Task: estimate the r²SCAN result for tetragonal Ta3WMn2 (P4/mmm).
Answer: unscreened plasma energy of free electrons 5.09 eV, least unscreened plasma energy over polarisations 4.52 eV, lowest plasmon 22.78 eV, sunlight absorbed by an opaque piece 41 %, daylight through a 10 nm film 14 % and width of hyperbolic range 0.00 eV

Task: estimate the r²SCAN result for orthorhombic Mg2Pt5In (Pbam).
Answer: unscreened plasma energy of free electrons 3.84 eV, least unscreened plasma energy over polarisations 3.77 eV, plasmonic quality −ε1/ε2 at 633 nm 0.37, sunlight absorbed by an opaque piece 36 %, daylight through a 10 nm film 17 % and width of hyperbolic range 0.00 eV

Q: What does r²SCAN give for cubic HfZrNi4 (F-43m)?
A: The unscreened plasma energy of free electrons is 3.22 eV, the lowest plasmon is 11.37 eV, the plasmonic quality −ε1/ε2 at 633 nm is 0.49, the sunlight absorbed by an opaque piece is 35 %, the daylight through a 10 nm film is 20 % and the mean interband ε2 from 800 to 2500 nm is 54.

Task: estimate the r²SCAN result for tetragonal Ag3Au4 (I4/mmm).
Answer: unscreened plasma energy of free electrons 7.93 eV, least unscreened plasma energy over polarisations 7.87 eV, plasmonic quality −ε1/ε2 at 633 nm 4.0, sunlight absorbed by an opaque piece 18 %, daylight through a 10 nm film 54 % and width of hyperbolic range 0.00 eV

Task: estimate the r²SCAN result for monoclinic W2Ru3Ir3 (Pm).
Answer: unscreened plasma energy of free electrons 4.81 eV, least unscreened plasma energy over polarisations 4.75 eV, sunlight absorbed by an opaque piece 38 %, daylight through a 10 nm film 9 %, width of hyperbolic range 0.00 eV and mean interband ε2 from 800 to 2500 nm 41

Task: estimate the r²SCAN result for La2YPdPt2Sn3 (Amm2).
Answer: unscreened plasma energy of free electrons 2.63 eV, least unscreened plasma energy over polarisations 2.09 eV, lowest plasmon 13.48 eV, plasmonic quality −ε1/ε2 at 633 nm 0.09, sunlight absorbed by an opaque piece 46 % and daylight through a 10 nm film 26 %

Task: estimate the r²SCAN result for tetragonal ScGa2Al (P4/mmm).
Answer: unscreened plasma energy of free electrons 6.44 eV, lowest plasmon 14.95 eV, sunlight absorbed by an opaque piece 36 %, daylight through a 10 nm film 9 %, width of hyperbolic range 0.00 eV and mean interband ε2 from 800 to 2500 nm 15

Task: estimate the r²SCAN result for CaHfTiPt2 (I-4m2).
Answer: unscreened plasma energy of free electrons 2.94 eV, least unscreened plasma energy over polarisations 2.74 eV, lowest plasmon 10.91 eV, sunlight absorbed by an opaque piece 50 %, daylight through a 10 nm film 34 % and width of hyperbolic range 0.00 eV

Q: What does r²SCAN give for MgScSe2 (P-3m1)?
A: The unscreened plasma energy of free electrons is 3.13 eV, the least unscreened plasma energy over polarisations is 0.43 eV, the lowest plasmon is 1.73 eV, the width of clear window above plasmon is 0.07 eV, the sunlight absorbed by an opaque piece is 59 % and the daylight through a 10 nm film is 90 %.

Task: estimate the r²SCAN+rVV10 result for rhombohedral Ni2Te3 (R-3m).
Answer: unscreened plasma energy of free electrons 4.03 eV, least unscreened plasma energy over polarisations 2.88 eV, lowest plasmon 18.19 eV, plasmonic quality −ε1/ε2 at 633 nm 0.62, sunlight absorbed by an opaque piece 34 % and daylight through a 10 nm film 28 %

Task: estimate the r²SCAN result for tetragonal Ca4ZnGa (P4/mmm).
Answer: unscreened plasma energy of free electrons 4.00 eV, least unscreened plasma energy over polarisations 3.81 eV, lowest plasmon 10.52 eV, plasmonic quality −ε1/ε2 at 633 nm 1.3, sunlight absorbed by an opaque piece 31 % and daylight through a 10 nm film 53 %

Q: What does r²SCAN give for hexagonal Zr6RuAs2 (P-62m)?
A: The unscreened plasma energy of free electrons is 3.28 eV, the least unscreened plasma energy over polarisations is 2.43 eV, the lowest plasmon is 17.94 eV, the plasmonic quality −ε1/ε2 at 633 nm is 0.09, the sunlight absorbed by an opaque piece is 41 % and the daylight through a 10 nm film is 23 %.